a dielectric-dependent hybrid with spin–orbit coupling gives a CaSn₀.₅Zr₀.₅O₃/K₀.₅Ag₀.₅Ta₀.₅Sb₀.₅O₃ heterostructure (substrate: K₀.₅Ag₀.₅Ta₀.₅Sb₀.₅O₃(001)) a hole barrier from the first layer into the second of -0.511 eV, a calculated first layer's gap of 6.770 eV and a calculated second layer's gap of 4.777 eV.